ScGe(010) [Cmcm]/Pd(100) [Fm-3m] interface
functional: r2SCAN+rVV10
interfacial work of separation: 3.99 J m⁻²
d_min (film–substrate): 2.69 angstrom
contact potential difference: -2.18 eV

ScIn2Te4 (Imma)
functional: PBEsol
formation energy from the elements: -0.5 eV atom⁻¹

C, migration of the sodium interstitial, diamond-cubic, q = +1
functional: RPA+ on HSE06's orbitals
three-dimensional diffusion barrier: 2.12 eV

CaLaPdGe2 (C2/m)
functional: r2SCAN
formation energy from the elements: -0.9 eV atom⁻¹

FeCo2In4 (I4/mmm)
functional: HSE06
remark: doubtful: the cell isn't fully relaxed
net magnetization: 0.9 μ_B/atom

Ti6AuSb (Pm-3), (211) face
functional: r2SCAN
E_surf: 1.9 J m⁻²

Mo1.5V1.5Ge (Pm-3n), chemically disordered alloy
functional: r2SCAN
formation energy from the elements: -0.3 eV atom⁻¹

A-type Y2O3 (P-3m1), interstitial Y
functional: r2SCAN with HSE06 band edges
(0/-1) acceptor level above the valence band: 5.58 eV

Ta3Cr8Al (P3m1)
functional: r2SCAN
G: 92.5 GPa
Young's modulus E: 246 GPa
Poisson's ratio: 0.33
mass density: 10.2 g/cm³
bulk modulus (K): 244 GPa
Ranganathan–Ostoja-Starzewski anisotropy index: 0.11

La2CoIn (P4/mmm)
functional: r2SCAN
minimum La–Co interatomic distance: 3.13 angstrom
minimum La–In interatomic distance: 3.44 angstrom

ordered Ba0.5Sr0.5Mg (Cm)
functional: r2SCAN
plasma energy: 3.27 eV
√⟨v_F²⟩: 4.53 ×10⁵ m/s
ρλ: 22.5 ×10⁻¹⁶ Ω m²
smallest intraband plasma frequency: 2.77 eV
largest principal plasma frequency: 3.72 eV
resistivity–mean free path product along the best axis: 18.6 ×10⁻¹⁶ Ω m²

In4Bi (P-3m1)
functional: r2SCAN+rVV10
density of states at the Fermi level with spin-orbit coupling: 0.47 per eV per atom

Cr2Mn3Ga (P-3m1)
functional: r2SCAN
highest magnetic moment on any atom: 3.71 μB
saturation magnetization: 0.63 T
abs(P(EF)): 20 %

KAg3ZrSe4 (P-43m), -0.8% uniaxial strain along [110]
functional: PET-OMat-S (machine-learned potential)
minimum optical phonon frequency ω_min at the Γ point (imaginary modes negative): 38.01 1/cm

PdPtGe4 (Pnc2)
functional: r2SCAN
real part ε1 of the complex permittivity for 633 nm light: 0.80
ε2 at 633 nm: 23

ordered Ge0.75Si0.25O2 (P3221), vacancy on the oxygen sublattice, site 6c at 0.19 0.55 0.92
functional: DD-RSH-CAM
remark: further charges may be stable
(+2/0) transition level above the valence band: 4.05 eV
(+2/0) transition level below the conduction band: 5.03 eV
(0/-1) acceptor level above the valence band: 7.88 eV
(0/-1) acceptor level below the conduction band: 1.20 eV
(-1/-2) double acceptor level above the valence band: 8.22 eV
(-1/-2) double acceptor level below the conduction band: 0.86 eV

Li3HSe (Pm-3m)
functional: HSE06
computed smallest valence-to-conduction band separation at the same k-point: 4.99 eV
computed band gap in the presence of spin-orbit coupling: 4.42 eV

K2NaCrH6 (Fm-3m)
functional: r2SCAN
potassium 3p occupation number per atom: 6.0
band center ε_3p − E_VBM of occupied K states: -12.56 eV
chromium 3d occupation number per atom: 4.8
band center ε_3d − E_VBM of occupied Cr states: -0.58 eV
hydrogen 1s occupation number per atom: 1.4
band center ε_1s − E_VBM of occupied H states: -1.54 eV

In4Sn3O12 (P1), neutral vacancy on the oxygen sublattice, site 1a at 0.3 0.76 0.55, O-rich
functional: r2SCAN
defect formation energy (no ionic relaxation): 4.29 eV
change in total magnetization: 0.0 μB

K2PbS2 (P21/c)
functional: r2SCAN+rVV10
computed SOC-corrected minimum direct gap: 1.55 eV

La8GeSe3S4 (R-3m), (10-11) face, terminated by half a layer of Se2S2, with 4 La beneath
functional: r2SCAN+rVV10
electron work function: 4.0 eV

Ga2GeSe (I-42d)
functional: r2SCAN
remark: without LO-TO splitting
highest Γ-point phonon frequency: 297 1/cm

Mg2Pt4Cu3 (C2/m)
functional: r2SCAN
computed VBM–CBM gap: 0.0 eV

TiSb12O20 (I23)
functional: r2SCANh
volume per atom: 15 Å^3/atom

K3FeTa2O9 (P-3m1)
functional: r2SCAN+U
formation energy from the elements: -2.4 eV atom⁻¹

Co, slab cut parallel to the (0001) plane, about 10 Å thick, with Rh for the outermost Co
functional: HSE06
electronic density of states near the Fermi level (within about 0.2 eV): 0.425 states/eV per atom
spin polarization near the Fermi level: -39.80 %
highest spin moment of any atom: 2.025 μB

BaRh3B2 (P6/mmm), -2% biaxial strain in the (0001) plane
functional: r2SCAN
minimum optical phonon frequency ω_min at the Γ point (imaginary modes negative): 89.94 1/cm

SbAsTeSe2 (R3m), Sn on Sb's site, in the growth that favours it most
functional: r2SCAN+rVV10 with HSE06 band edges
formation energy at the VBM for charge state +1: 0.04 eV
formation energy at the VBM for charge state -1: 0.36 eV

NbW2Se4S2 (R3m)
functional: r2SCAN+rVV10
formation energy from the elements: -0.8 eV atom⁻¹

wurtzite GaP (P63mc), vacancy on the gallium sublattice
functional: HSE06
remark: further charges may be stable
(+1/-2) transition level above the valence band: 0.90 eV
(+1/-2) transition level below the conduction band: 1.27 eV
(-2/-3) triple acceptor level above the valence band: 1.18 eV
(-2/-3) triple acceptor level below the conduction band: 0.98 eV

FeSn2 (I4/mcm), Nb substituting for Fe, 1 in 8
functional: PBEsol
remark: not the ground state
energy of substitution: 0.0 eV

C10H12Br2CuN4O2 (P-1)
functional: HSE06
size of the largest magnetic moment inside any copper atomic sphere: 0.64 μB